PET-OMat-S (machine-learned potential) run on Nb2CoSi2 (C2/m) finished: lowest zone-center optical phonon frequency (negative if imaginary) = 133.7 1/cm
r²SCAN run on Ca3K2Si3O10 (C2/c) (remark: without LO-TO splitting) finished: top zone-centre optical mode = 1078 1/cm
PET-OMat-S (machine-learned potential) run on Zn2CdMg2O5 (Imm2) finished: average volume per atom = 13.2 A^3/atom
r²SCAN run on Fe2ThSiC (Cmcm) finished: average Bader volume of Th = 19.5 Å3, average Bader volume of Fe = 12.4 Å3, average Bader volume of Si = 17.3 Å3, average Bader volume of C = 12.9 Å3
HSE06 run on CuCeRb2F8 (P-1) finished: computed band-gap energy = 3.14 eV
HISS run on Ga2CuMg6 (P-62m) finished: average volume per atom = 19.3 A^3/atom
dielectric-dependent PBE0 run on interface between a-Zr0.7Nb0.3O2.15 and GaN (remark: a learned potential made the glass) finished: computed insulator band gap = 5.053 eV
mBEEF run on In6Ir (P4/mmm), -1% isotropic strain within the (001) plane finished: computed band-gap energy = 0.00 eV
r²SCAN run on GaNb8 (Fmmm) finished: bare Drude plasma energy = 3.74 eV, minimum unscreened plasma energy over polarizations = 3.23 eV, lowest plasmon energy ħω_pl = 13.72 eV, −ε1/ε2 at 633 nm = 0.48, absorptance averaged over the solar spectrum in the opaque limit = 31 %, T_vis of a 10 nm film = 21 %
r2SCAN+U run on CoMn2Ti3P6O24 (P1) finished: E_form = -2.64 eV per atom
r2SCAN+rVV10 run on Pu3RbI8 (R-3m) finished: spin polarization of the current = 100 %
M05-2X run on ZrCaO3 (Amm2) finished: computed direct gap Eg,dir = 8.623 eV, 50th-percentile optical transition energy = 13.02 eV
r²SCAN run on Hg2Rb2TeO6 (C2/m) finished: E_hull = 34 meV atom⁻¹, atomisation energy per atom = 3.05 eV per atom, ρ = 6.85 g/cm3, spin-orbit-corrected formation energy per atom = -1.067 eV per atom
r²SCAN run on Ir4MgB4 (P42/n) finished: reflectivity (450 nm) = 43 %, reflectivity (550 nm) = 42 %, reflectivity (633 nm) = 43 %, reflectivity (650 nm) = 44 %
r2SCAN shifted to the HSE06 gap run on Cu2S (P43212) finished: computed energy difference ΔE (absorption onset minus band gap) = 0.19 eV, lowest photon energy with direct absorption coefficient α_dir ≥ 10 μm⁻¹ = 2.61 eV, direct absorption coefficient at 589 nm = 3.6 per μm, limiting efficiency of a 0.5-micrometre-thick solar cell based on the direct absorption spectrum = 21.5 %
HSE06 run on LaB3O6 (P21/c) finished: computed band-gap energy = 6.93 eV